Calculated properties

Within PBEsol, Mg2Sc6O [Fm-3m] is found to have a cell volume of 729.8 Å³ and a number of formula units Z of 4.
Within MS-B86bl, TaTi2Mo3 [P4/mmm] is found to have a cell volume (Z = 1) of 96.09 Å³.